Computed values

1. a-O60Sc40, Na at an interstitial site, site-averaged, E_F at the VBM, referenced to bcc Na: r2SCAN meta-GGA (remark: the same calculation in HSE06 failed its lab check; a learned potential made the glass) defect formation energy (q = +1) -3.17 eV, defect formation energy (q = 0) 0.77 eV
2. a-O66.67Hf16.67Si16.67, Cu at an interstitial site, averaged over sites, Fermi level at the valence band maximum, referenced to fcc Cu: r2SCAN meta-GGA (remark: the same calculation in HSE06 failed its lab check; a learned potential made the glass) defect formation energy (q = +3) -1.55 eV, defect formation energy (q = +2) -2.02 eV, defect formation energy (q = +1) -1.31 eV, defect formation energy (q = 0) 2.71 eV, defect formation energy (q = -1) 5.83 eV